First-principles data

Crystal; Space group; Method; Result
CsCl-type rhodium aluminide; -; PBE; cell volume (Z = 1) 27.17 Å³
MnPtNi6; P4/mmm; PBEsol; "cell volume 89.90 Å³; number of formula units Z 1; volume per atom 11.24 Å³"
Cs2RbCdF6; C2/m; N12; "cell volume 427.9 Å³; number of atoms in the cell 20"
monoclinic CuAgGe₄P₆; No. 8; HSE06; cell volume (Z = 2) 481.8 Å³
Ni8Zn2N3; Cmmm; r²SCAN; "cell volume 262.9 Å³; number of formula units Z 2"
Y2InGaO6; P-6m2; PET-OMAD-S+D3(BJ) (machine-learned potential); "cell volume 129.7 Å³; number of formula units Z 1"
monoclinic Ag₂Ga₂Al₇BS₁₆; No. 5; HSE06; "cell volume 1183 Å³; number of formula units Z 2"
monoclinic Na₂AlBO₄; No. 14; r²SCAN; "cell volume 673.9 Å³; number of atoms in the cell 64; volume per atom 10.53 Å³"
CrCo3; Pm-3m; PBEsol; "cell volume (Z = 1) 40.36 Å³; volume per atom 10.09 Å³"
tetragonal Cd₂GeSiAs₄; No. 82; r²SCAN; cell volume (16 atoms) 393.6 Å³
trigonal MgCd₂Hg₃Se₆; No. 156; PBEsol; "cell volume 338.6 Å³; number of atoms in the cell 12"
orthorhombic Ba₂SrHfTi₂O₉; No. 65; PBE; "cell volume 401.1 Å³; number of atoms in the cell 30"
tetragonal Hf₂TaNbCr₈; No. 115; r²SCAN; "cell volume 169.7 Å³; number of formula units Z 1"
tetragonal TiGa₂; No. 141; r²SCAN; "cell volume 369.4 Å³; number of atoms in the cell 24"
tetragonal Ta₈Hg; No. 139; r2SCAN+SOC; cell volume (Z = 2) 327.3 Å³
monoclinic Rb₂CP₂; No. 12; PBEsol; cell volume (Z = 2) 316.3 Å³